DFT results

With r²SCAN+U, we obtain for Sr6InCr(BO3)6 (space group R-3) (at 600 K) a median free path (heat carriers) of 11 nm, a median speed (heat carriers) of 3.1 km/s and a median lifetime (heat carriers) of 3.0 ps.
With HSE06 with spin–orbit coupling, we obtain for Ba3Ge2Mg (space group Ibam, orthorhombic) a undoped conductivity over relaxation time (a, 300 K) of 0.00026 ×10¹⁸ per Ω m s, a undoped conductivity over relaxation time (a, 600 K) of 0.080 ×10¹⁸ per Ω m s, a undoped conductivity over relaxation time (a, 900 K) of 0.66 ×10¹⁸ per Ω m s, a undoped conductivity over relaxation time (b, 300 K) of 7.1e-05 ×10¹⁸ per Ω m s, a undoped conductivity over relaxation time (b, 600 K) of 0.024 ×10¹⁸ per Ω m s and a undoped conductivity over relaxation time (b, 900 K) of 0.23 ×10¹⁸ per Ω m s.
With HSE06 with spin–orbit coupling, we obtain for holes in Rb2ZrF6 (space group P-3m1) (remark: The holes are so heavy that they may hop rather than move in bands, which the calculation assumes) a highest power factor over relaxation time (300 K) of 13 ×10¹⁰ W/(m K² s), a highest power factor over relaxation time (600 K) of 13 ×10¹⁰ W/(m K² s) and a highest power factor over relaxation time (900 K) of 13 ×10¹⁰ W/(m K² s).
Calculations on a chlorine dopant on a nitrogen site in a-N57.14Si42.86 (average over sites) with r²SCAN (remark: the same calculation in HSE06 failed its lab check in oxides; a learned potential made the glass) yield a transition level above valence band (+2/+1) of 1.35 eV, a transition level above valence band (+1/0) of 0.46 eV, a transition level above valence band (0/-1) of 1.85 eV and a transition level above valence band (+2/0) of 0.90 eV.
With WC, we obtain for VRu3 (space group I4/mmm) a density of states within about 0.2 eV of the Fermi level of 1.120 states/eV per atom and a mean Fermi velocity of 4.222 10⁵ m/s.
Calculations on Zn2WO5 (space group P-1) with r²SCAN+rVV10 yield a density of 6.89 g/cm³, an energy above competing phases of 40 meV/atom and a cohesive energy of 5.27 eV/atom.
Calculations on Ag2F8InPb (space group P-1, triclinic) with r²SCAN yield a magnetisation of 0.067 T.
With r²SCAN, we obtain for B4MgTi (space group P6/mmm, hexagonal) (remark: metallic, and in good metals electrons carry most of the heat) a bulk over shear modulus of 1.17, a longitudinal sound speed of 10.8 km/s, a transverse sound speed of 6.83 km/s, a mean sound speed of 7.52 km/s, a Debye temperature of 1074 K and a minimum lattice thermal conductivity of 3.1 W/(m K).